According to PBEsol+DMFT, tetragonal RuCoSi (P4/nmm, no. 129) has an electronic heat capacity coefficient γ of 13.977 mJ/(mol K²).
According to PBEsol+DMFT, orthorhombic PdCuBiSeS (Cmc2_1, no. 36) has an electronic heat capacity coefficient γ of 7.495 mJ/(mol K²).
At the r²SCAN level, orthorhombic CaMgGeO4 (Pnma, no. 62) shows a volume at 300 K of 12.96 Å³/atom, a density at 300 K of 3.68 g/cm³, a static bulk modulus of 104 GPa, a bulk modulus at 0 K of 100 GPa, a bulk modulus at 300 K of 98 GPa and a heat capacity at constant pressure at 300 K of 133.0 J/(mol K).
At the r²SCAN level, hexagonal Zr4AuC2P (P-6m2, no. 187) shows an energy above hull of 52 meV/atom, a cohesive energy of 6.60 eV/atom, a states at Fermi level of 0.39 per eV per atom, an unenhanced Sommerfeld coefficient of 7.44 mJ/(mol K²), a density of 7.80 g/cm³ and a formation energy with spin-orbit coupling of -1.011 eV/atom.
At the r²SCAN level, monoclinic La3Pd4Ge2 (C2/m, no. 12) shows an energy above hull of 54 meV/atom, a cohesive energy of 4.91 eV/atom, a states at Fermi level of 0.68 per eV per atom, an unenhanced Sommerfeld coefficient of 14.40 mJ/(mol K²) and a density of 7.95 g/cm³.
At the r2SCAN+rVV10 level, monoclinic Zr4GeTe4 (C2/m, no. 12) shows an energy above hull of 18 meV/atom, a cohesive energy of 5.26 eV/atom, a states at Fermi level of 0.41 per eV per atom, an unenhanced Sommerfeld coefficient of 8.64 mJ/(mol K²), a density of 6.73 g/cm³ and a formation energy with spin-orbit coupling of -1.032 eV/atom.
According to r²SCAN, HfFeIrGa (F-43m) has an isochoric heat capacity (50 K) of 24.4 J/(mol K), an isochoric heat capacity (100 K) of 63.2 J/(mol K), an isochoric heat capacity (200 K) of 88.0 J/(mol K), an isochoric heat capacity (298 K) of 94.4 J/(mol K), an isochoric heat capacity (600 K) of 98.4 J/(mol K) and an isochoric heat capacity (1000 K) of 99.2 J/(mol K).
According to r²SCAN, cubic Y6Pd16Al7 (Fm-3m, no. 225) has an energy above hull of 4 meV/atom, a cohesive energy of 4.94 eV/atom, a states at Fermi level of 0.58 per eV per atom, an unenhanced Sommerfeld coefficient of 39.7 mJ/(mol K²) and a density of 8.01 g/cm³.
According to PBEsol+DMFT, tetragonal TiZrSb (I4/mmm, no. 139) has an electronic heat capacity coefficient γ of 10.965 mJ/(mol K²).
At the r²SCAN level, trigonal Fe3Co4Ge2 (P-3m1, no. 164) shows an isochoric heat capacity (50 K) of 30.6 J/(mol K), an isochoric heat capacity (100 K) of 112.5 J/(mol K), an isochoric heat capacity (200 K) of 184.5 J/(mol K), an isochoric heat capacity (298 K) of 205.2 J/(mol K), an isochoric heat capacity (600 K) of 219.6 J/(mol K) and an isochoric heat capacity (1000 K) of 222.3 J/(mol K).
At the r²SCAN level, orthorhombic Lu2GeO5 (Pnma, no. 62) shows an isochoric heat capacity (50 K) of 24.8 J/(mol K), an isochoric heat capacity (100 K) of 64.0 J/(mol K), an isochoric heat capacity (200 K) of 121.6 J/(mol K), an isochoric heat capacity (298 K) of 152.8 J/(mol K), an isochoric heat capacity (600 K) of 184.8 J/(mol K) and an isochoric heat capacity (1000 K) of 193.6 J/(mol K).
According to r²SCAN, rhombohedral CaSc2MgAu4 (R-3m, no. 166) has an energy above hull of 50 meV/atom, a cohesive energy of 3.96 eV/atom, a states at Fermi level of 0.54 per eV per atom, an unenhanced Sommerfeld coefficient of 10.24 mJ/(mol K²), a density of 9.84 g/cm³ and a formation energy with spin-orbit coupling of -0.795 eV/atom.
According to PBEsol+DMFT, LaPdSi (Fdd2) has an electronic heat capacity coefficient γ of 3.963 mJ/(mol K²).
At the r2SCAN+rVV10 level, Ag2SiTe3 (Cc) shows an isochoric heat capacity (50 K) of 73.8 J/(mol K), an isochoric heat capacity (100 K) of 111.0 J/(mol K), an isochoric heat capacity (200 K) of 135.0 J/(mol K), an isochoric heat capacity (298 K) of 142.2 J/(mol K), an isochoric heat capacity (600 K) of 147.6 J/(mol K) and an isochoric heat capacity (1000 K) of 148.8 J/(mol K).
According to r²SCAN, Hf3Ni4As4 (Pm) has an energy above hull of 6 meV/atom, a cohesive energy of 5.26 eV/atom, a states at Fermi level of 0.14 per eV per atom, an unenhanced Sommerfeld coefficient of 3.6 mJ/(mol K²), a density of 10.23 g/cm³ and a formation energy with spin-orbit coupling of -0.786 eV/atom.
At the PBEsol+DMFT level, rhombohedral ordered Mo0.5W1.5O3 (R3, no. 146) shows an electronic heat capacity coefficient γ of 0.705 mJ/(mol K²).
According to PBEsol+DMFT, hexagonal CoPd5 (P-62m, no. 189) has an electronic heat capacity coefficient γ of 115.50 mJ/(mol K²).
At the r²SCAN level, NbCo4Ru (F-43m) shows an energy above hull of 13 meV/atom, a cohesive energy of 5.36 eV/atom, a states at Fermi level of 0.71 per eV per atom, an unenhanced Sommerfeld coefficient of 10.08 mJ/(mol K²) and a density of 9.65 g/cm³.
According to r²SCAN, monoclinic YMgCo (C2/m, no. 12) has an energy above hull of 70 meV/atom, a cohesive energy of 3.57 eV/atom, a states at Fermi level of 0.59 per eV per atom, an unenhanced Sommerfeld coefficient of 4.17 mJ/(mol K²) and a density of 4.37 g/cm³.
At the r²SCAN level, Eu3Pd2P4 (C2/m) shows an energy above hull of 0.0 meV/atom, a cohesive energy of 4.32 eV/atom, a states at Fermi level of 0.72 per eV per atom, an unenhanced Sommerfeld coefficient of 15.39 mJ/(mol K²) and a density of 7.22 g/cm³.
According to PBEsol+DMFT, MgLuNi2P2 (P-3m1) (on the lattice of MgLaNi2P2) has an electronic heat capacity coefficient γ of 12.606 mJ/(mol K²).
At the r²SCAN level, BaBiPtO6 (P312) shows an energy above hull of 42 meV/atom, a cohesive energy of 4.32 eV/atom, a states at Fermi level of 0.57 per eV per atom, an unenhanced Sommerfeld coefficient of 12.15 mJ/(mol K²), a density of 7.14 g/cm³ and a formation energy with spin-orbit coupling of -1.285 eV/atom.
According to r²SCAN, tetragonal Mn3Pt12Zn (P4/mmm, no. 123) has an energy above hull of 0.0 meV/atom, a cohesive energy of 5.44 eV/atom, a states at Fermi level of 0.75 per eV per atom, an unenhanced Sommerfeld coefficient of 28.2 mJ/(mol K²), a density of 17.92 g/cm³ and a formation energy with spin-orbit coupling of -0.457 eV/atom.
According to r²SCAN, tetragonal La3Mg5Ag2 (P4/mbm, no. 127) has an energy above hull of 19 meV/atom, a cohesive energy of 2.81 eV/atom, a states at Fermi level of 0.66 per eV per atom, an unenhanced Sommerfeld coefficient of 15.6 mJ/(mol K²) and a density of 4.69 g/cm³.